Simulation summary

We ran r2SCAN+rVV10 on Na$_2$ScPuSe$_4$ (No. 10) and found that its electron effective mass is 15.00 m0.
When amorphous Si87B13 oxynitride with 57% N is calculated with r2SCAN+rVV10 (remark: a learned potential made the glass), the average Born dynamical charge of boron is 2.15 e, the average Born dynamical charge of nitrogen is -2.19 e, the average Born dynamical charge of oxygen is -1.85 e and the average Born dynamical charge of silicon is 3.21 e.
When CePb2Cl8 (C2/m, no. 12) is calculated with r2SCAN+SOC, the valence-band spin splitting Δ$_v$ is 0.00 meV, the spin-splitting coefficient α$_{VB}$ is 0.00 eV Å, the spin-orbit-induced spin splitting in the conduction band is 0.00 meV and the linear spin-splitting coefficient of the conduction band is 0.00 eV Å.
We ran r2SCAN+rVV10 on RbSrYCl$_6$ (No. 163) and found that its formation energy per atom is -2.7 eV per atom.
When a (110) film of ZrTiPd$_2$ (about 13 Å thick (on the ordered crystal's own axes)) is calculated with DFT-r2SCAN, the computed bandgap energy is 0.0 eV.
When BN$_2$S$_2$OF$_7$ (No. 11) is calculated with r2SCAN+rVV10, the hull distance is 255 meV atom⁻¹, the cohesion energy is 3.94 eV per atom and the density ρ is 2.52 g/cc.
We ran DFT-HSE06 on an In antisite on the Bi site (In$_{\mathrm{Bi}}$) in BiInS$_3$ (No. 62) (remark: further charges may be stable) and found that its E(0/+2) - E$_{VBM}$ is 0.23 eV, its E$_{CBM}$ - E(0/+2) is 1.94 eV, its E(-2/0) - E$_{VBM}$ is 2.16 eV and its E$_{CBM}$ - E(-2/0) is 0.01 eV.
We ran r2SCAN0 on α-CsReO4 (I41/amd) (at 8 GPa) and found that its computed bandgap energy is 6.7 eV.
When platinum (100) on top of CaPtO$_3$ (010), lattice match 2 is calculated with r2SCAN+rVV10, the minimum distance across the interface d$_{min}$ is 2.98 Å and the interface dipole potential is 4.00 eV.
We ran DFT-r2SCAN on a (331)-oriented Sr$_2$RhH$_6$ surface (No. 225) and found that its work function φ is 2.2 eV.
When W3S8O (Cmmm) is calculated with GFN1-xTB (tight binding), the softest optical mode frequency at q = 0 (negative if unstable) is -513.6 cm^-1.
We ran DFT-r2SCAN on the a-Al$_2$O$_3$–Sn$_3$Tc interface (remark: a learned potential made the glass) and found that its vacuum work function of the separated metal slab is 4.272 eV and its work of separation with slabs frozen at the interface geometry is 0.396 J m⁻².